DFT results

Calculations on ordered SnGe0.5Si0.5O3 (space group R3) with DFT (PBEsol) yield a cell volume V (hexagonal axes) of 426.1 Å³ and a number of atoms in the cell of 30.

Calculations on rubidium tetrafluoroferrate(III) (RbFeF4) (space group Pmmn) with r2SCAN+U yield a cell volume (Z = 4) of 366.7 Å³.

With DFT (r2SCAN), we obtain for Ca3Si2Se6 (space group C2/m) a conventional cell volume of 613.1 Å³ and a number of atoms in the cell of 22.

Calculations on CuNi2CrO6 (space group P2_1/m) with r2SCAN+U yield a volume of the unit cell of 206.2 Å³ and a number of formula units Z of 2.